In3Pd2 in P-3m1, no. 164 was studied in RPBE, where its cell volume (Z = 1) equals 106.9 Å³.
GaIn4As2Sb3 in R3m, no. 160 was studied in PBE, where its cell volume (hexagonal axes) equals 977.9 Å³ and its number of atoms in the cell equals 30.